Calculated properties

1. NaBO2 [Cmc2_1], +3% [010] uniaxial strain: DFT-HSE06 maximum distance from Na to its first-shell neighbors 2.389 Å, mean strain normal to the load axis -1.780 %